DFT results

SrV₂O₄ [C222₁, no. 20] by r2SCAN+U => magnetic moment 0.00 μB/atom